First-principles data

With r2SCAN meta-GGA, we obtain for Sr2Au6Si3 [P-62m, hexagonal] a distance to the convex hull of 33 meV atom⁻¹, an atomization energy per atom of 3.98 eV per atom, a total DOS at the Fermi energy of 0.46 per eV per atom, a Sommerfeld parameter γ from the bare DOS at EF of 11.9 mJ/(mol K²), a crystallographic density Dx of 10.47 g/cm³ and a formation energy with SOC of -0.532 eV per atom.

Calculations on La2Cu3Si5 [Ibam, orthorhombic] with r2SCAN meta-GGA yield a distance to the convex hull of 72 meV atom⁻¹, an atomization energy per atom of 4.79 eV per atom, a total DOS at the Fermi energy of 0.28 per eV per atom, a Sommerfeld parameter γ from the bare DOS at EF of 6.6 mJ/(mol K²) and a crystallographic density Dx of 5.85 g/cm³.

With r2SCAN meta-GGA, we obtain for La6Mg5Sb [Cmmm, orthorhombic] a distance to the convex hull of 55 meV atom⁻¹, an atomization energy per atom of 3.21 eV per atom, a total DOS at the Fermi energy of 0.78 per eV per atom, a Sommerfeld parameter γ from the bare DOS at EF of 22.1 mJ/(mol K²), a crystallographic density Dx of 4.77 g/cm³ and a formation energy with SOC of -0.317 eV per atom.

Calculations on LaAgZn3 [Cmcm, orthorhombic] with r2SCAN meta-GGA yield a distance to the convex hull of 24 meV atom⁻¹, an atomization energy per atom of 2.56 eV per atom, a total DOS at the Fermi energy of 0.76 per eV per atom, a Sommerfeld parameter γ from the bare DOS at EF of 8.95 mJ/(mol K²) and a crystallographic density Dx of 7.30 g/cm³.

With r2SCAN meta-GGA, we obtain for ZrSnTe [P4/nmm, tetragonal] a distance to the convex hull of 0.0 meV atom⁻¹, an atomization energy per atom of 4.52 eV per atom, a total DOS at the Fermi energy of 0.22 per eV per atom, a Sommerfeld parameter γ from the bare DOS at EF of 1.56 mJ/(mol K²), a crystallographic density Dx of 7.61 g/cm³ and a formation energy with SOC of -0.777 eV per atom. Experiment gives it a density of 7.826 g/cm³ (tetragonal, calculated from X-ray cell).

With r²SCAN+rVV10, we obtain for Pa2Se4Br [Ima2, orthorhombic] a distance to the convex hull of 35 meV atom⁻¹, an atomization energy per atom of 5.26 eV per atom, a total DOS at the Fermi energy of 0.25 per eV per atom, a Sommerfeld parameter γ from the bare DOS at EF of 4.13 mJ/(mol K²), a crystallographic density Dx of 7.15 g/cm³ and a formation energy with SOC of -1.555 eV per atom.

Calculations on La2PdAg2 [Amm2, orthorhombic] with r2SCAN meta-GGA yield a distance to the convex hull of 53 meV atom⁻¹, an atomization energy per atom of 4.00 eV per atom, a total DOS at the Fermi energy of 0.60 per eV per atom, a Sommerfeld parameter γ from the bare DOS at EF of 7.05 mJ/(mol K²) and a crystallographic density Dx of 7.88 g/cm³.

Calculations on Ca2CuIn3 [Pmm2, orthorhombic] with r2SCAN meta-GGA yield a distance to the convex hull of 56 meV atom⁻¹, an atomization energy per atom of 2.98 eV per atom, a total DOS at the Fermi energy of 0.33 per eV per atom, a Sommerfeld parameter γ from the bare DOS at EF of 4.68 mJ/(mol K²) and a crystallographic density Dx of 5.45 g/cm³.

With r2SCAN meta-GGA, we obtain for La2PdAu [Pmc21] a distance to the convex hull of 4 meV atom⁻¹, an atomization energy per atom of 4.71 eV per atom, a total DOS at the Fermi energy of 0.84 per eV per atom, a Sommerfeld parameter γ from the bare DOS at EF of 7.88 mJ/(mol K²), a crystallographic density Dx of 9.06 g/cm³ and a formation energy with SOC of -0.882 eV per atom.

With r2SCAN meta-GGA, we obtain for SrAg4Bi [F-43m, cubic] a distance to the convex hull of 111 meV atom⁻¹, an atomization energy per atom of 2.84 eV per atom, a total DOS at the Fermi energy of 0.30 per eV per atom, a Sommerfeld parameter γ from the bare DOS at EF of 4.32 mJ/(mol K²), a crystallographic density Dx of 8.98 g/cm³ and a formation energy with SOC of -0.245 eV per atom.

Calculations on BaRhNpS3 [P21/m, monoclinic] with r2SCAN meta-GGA yield a distance to the convex hull of 84 meV atom⁻¹, an atomization energy per atom of 5.18 eV per atom, a total DOS at the Fermi energy of 0.41 per eV per atom, a Sommerfeld parameter γ from the bare DOS at EF of 5.82 mJ/(mol K²), a crystallographic density Dx of 6.27 g/cm³ and a formation energy with SOC of -1.740 eV per atom.

With r2SCAN meta-GGA, we obtain for Ba2SbO2Se2 [I4/mmm, tetragonal] a distance to the convex hull of 129 meV atom⁻¹, an atomization energy per atom of 4.41 eV per atom, a total DOS at the Fermi energy of 0.16 per eV per atom, a Sommerfeld parameter γ from the bare DOS at EF of 2.59 mJ/(mol K²), a crystallographic density Dx of 5.99 g/cm³ and a formation energy with SOC of -1.927 eV per atom.

With r2SCAN meta-GGA, we obtain for Ca2Rh5Ga2Sb [P4/mbm] a distance to the convex hull of 25 meV atom⁻¹, an atomization energy per atom of 4.64 eV per atom, a total DOS at the Fermi energy of 0.37 per eV per atom, a Sommerfeld parameter γ from the bare DOS at EF of 8.7 mJ/(mol K²), a crystallographic density Dx of 8.36 g/cm³ and a formation energy with SOC of -0.675 eV per atom.

Calculations on LaMg5In7 [Imm2] with r2SCAN meta-GGA yield a distance to the convex hull of 38 meV atom⁻¹, an atomization energy per atom of 2.49 eV per atom, a total DOS at the Fermi energy of 0.38 per eV per atom, a Sommerfeld parameter γ from the bare DOS at EF of 11.4 mJ/(mol K²) and a crystallographic density Dx of 5.56 g/cm³.

With r2SCAN meta-GGA, we obtain for Zr2Co2Ag [P4/mbm] a distance to the convex hull of 94 meV atom⁻¹, an atomization energy per atom of 4.90 eV per atom, a total DOS at the Fermi energy of 0.68 per eV per atom, a Sommerfeld parameter γ from the bare DOS at EF of 8.05 mJ/(mol K²) and a crystallographic density Dx of 8.13 g/cm³.

With r²SCAN+rVV10, we obtain for AgSb2TeS3 [R-3m, rhombohedral] a distance to the convex hull of 86 meV atom⁻¹, an atomization energy per atom of 3.09 eV per atom, a total DOS at the Fermi energy of 0.34 per eV per atom, a Sommerfeld parameter γ from the bare DOS at EF of 5.60 mJ/(mol K²), a crystallographic density Dx of 5.32 g/cm³ and a formation energy with SOC of -0.152 eV per atom.

Calculations on Sr11In3Ga4 [Fm-3m, cubic] with r2SCAN meta-GGA yield a distance to the convex hull of 5 meV atom⁻¹, an atomization energy per atom of 2.57 eV per atom, a total DOS at the Fermi energy of 0.33 per eV per atom, a Sommerfeld parameter γ from the bare DOS at EF of 13.9 mJ/(mol K²) and a crystallographic density Dx of 4.03 g/cm³.

With r2SCAN meta-GGA, we obtain for Ta2Be3Al [P63/mmc, hexagonal] a distance to the convex hull of 0.0 meV atom⁻¹, an atomization energy per atom of 5.47 eV per atom, a total DOS at the Fermi energy of 0.53 per eV per atom, a Sommerfeld parameter γ from the bare DOS at EF of 7.56 mJ/(mol K²), a crystallographic density Dx of 9.21 g/cm³ and a formation energy with SOC of -0.322 eV per atom.

Calculations on Pd3Au2Ga2 [C2/m, monoclinic] with r2SCAN meta-GGA yield a distance to the convex hull of 75 meV atom⁻¹, an atomization energy per atom of 3.94 eV per atom, a total DOS at the Fermi energy of 0.34 per eV per atom, a Sommerfeld parameter γ from the bare DOS at EF of 5.60 mJ/(mol K²), a crystallographic density Dx of 12.56 g/cm³ and a formation energy with SOC of -0.391 eV per atom.

Calculations on TaPt6Ag [P4/mmm, tetragonal] with r2SCAN meta-GGA yield a distance to the convex hull of 0.0 meV atom⁻¹, an atomization energy per atom of 6.07 eV per atom, a total DOS at the Fermi energy of 0.74 per eV per atom, a Sommerfeld parameter γ from the bare DOS at EF of 13.92 mJ/(mol K²), a crystallographic density Dx of 19.41 g/cm³ and a formation energy with SOC of -0.438 eV per atom.

With r2SCAN meta-GGA, we obtain for Mn3Co [P-1, triclinic] a distance to the convex hull of 96 meV atom⁻¹, an atomization energy per atom of 3.68 eV per atom, a total DOS at the Fermi energy of 0.55 per eV per atom, a Sommerfeld parameter γ from the bare DOS at EF of 5.16 mJ/(mol K²) and a crystallographic density Dx of 7.17 g/cm³.

With r2SCAN meta-GGA, we obtain for CaCuGe3 [I4mm] a distance to the convex hull of 94 meV atom⁻¹, an atomization energy per atom of 3.80 eV per atom, a total DOS at the Fermi energy of 0.22 per eV per atom, a Sommerfeld parameter γ from the bare DOS at EF of 2.60 mJ/(mol K²) and a crystallographic density Dx of 5.61 g/cm³.

With r2SCAN meta-GGA, we obtain for YSc4S6 [Cmcm, orthorhombic] a distance to the convex hull of 23 meV atom⁻¹, an atomization energy per atom of 5.67 eV per atom, a total DOS at the Fermi energy of 0.34 per eV per atom, a Sommerfeld parameter γ from the bare DOS at EF of 8.8 mJ/(mol K²) and a crystallographic density Dx of 3.62 g/cm³.

With r2SCAN meta-GGA, we obtain for Ba2PtZn7 [P-4m2, tetragonal] a distance to the convex hull of 91 meV atom⁻¹, an atomization energy per atom of 2.31 eV per atom, a total DOS at the Fermi energy of 0.58 per eV per atom, a Sommerfeld parameter γ from the bare DOS at EF of 13.7 mJ/(mol K²), a crystallographic density Dx of 7.14 g/cm³ and a formation energy with SOC of -0.297 eV per atom.

Calculations on LaIr3Cu2 [P6/mmm] with r2SCAN meta-GGA yield a distance to the convex hull of 17 meV atom⁻¹, an atomization energy per atom of 5.89 eV per atom, a total DOS at the Fermi energy of 0.53 per eV per atom, a Sommerfeld parameter γ from the bare DOS at EF of 7.44 mJ/(mol K²), a crystallographic density Dx of 13.97 g/cm³ and a formation energy with SOC of -0.390 eV per atom.

With r2SCAN meta-GGA, we obtain for Zr7Ir2Te2 [Imm2, orthorhombic] a distance to the convex hull of 35 meV atom⁻¹, an atomization energy per atom of 6.12 eV per atom, a total DOS at the Fermi energy of 0.88 per eV per atom, a Sommerfeld parameter γ from the bare DOS at EF of 22.9 mJ/(mol K²), a crystallographic density Dx of 8.69 g/cm³ and a formation energy with SOC of -0.786 eV per atom.

With r2SCAN meta-GGA, we obtain for Zr2Cu2Ag [P4/mbm, tetragonal] a distance to the convex hull of 44 meV atom⁻¹, an atomization energy per atom of 4.52 eV per atom, a total DOS at the Fermi energy of 0.94 per eV per atom, a Sommerfeld parameter γ from the bare DOS at EF of 11.05 mJ/(mol K²) and a crystallographic density Dx of 8.00 g/cm³.

Calculations on Ag14GaSn [Amm2, orthorhombic] with r2SCAN meta-GGA yield a distance to the convex hull of 25 meV atom⁻¹, an atomization energy per atom of 2.87 eV per atom, a total DOS at the Fermi energy of 0.26 per eV per atom, a Sommerfeld parameter γ from the bare DOS at EF of 9.8 mJ/(mol K²), a crystallographic density Dx of 9.99 g/cm³ and a formation energy with SOC of 0.021 eV per atom.

Calculations on NbV3Mo4 [P4/mmm, tetragonal] with r2SCAN meta-GGA yield a distance to the convex hull of 28 meV atom⁻¹, an atomization energy per atom of 5.47 eV per atom, a total DOS at the Fermi energy of 0.60 per eV per atom, a Sommerfeld parameter γ from the bare DOS at EF of 11.36 mJ/(mol K²) and a crystallographic density Dx of 8.77 g/cm³.

With r2SCAN meta-GGA, we obtain for La2Mg2In [C2/m, monoclinic] a distance to the convex hull of 78 meV atom⁻¹, an atomization energy per atom of 3.04 eV per atom, a total DOS at the Fermi energy of 0.77 per eV per atom, a Sommerfeld parameter γ from the bare DOS at EF of 9.10 mJ/(mol K²) and a crystallographic density Dx of 5.10 g/cm³.

With r2SCAN meta-GGA, we obtain for La2Cu6P5 [I4/mmm, tetragonal] a distance to the convex hull of 10 meV atom⁻¹, an atomization energy per atom of 4.37 eV per atom, a total DOS at the Fermi energy of 0.36 per eV per atom, a Sommerfeld parameter γ from the bare DOS at EF of 10.9 mJ/(mol K²) and a crystallographic density Dx of 6.39 g/cm³.

Calculations on MgZr6Zn2 [C2/m, monoclinic] with r2SCAN meta-GGA yield a distance to the convex hull of 87 meV atom⁻¹, an atomization energy per atom of 4.37 eV per atom, a total DOS at the Fermi energy of 0.87 per eV per atom, a Sommerfeld parameter γ from the bare DOS at EF of 18.36 mJ/(mol K²) and a crystallographic density Dx of 6.19 g/cm³.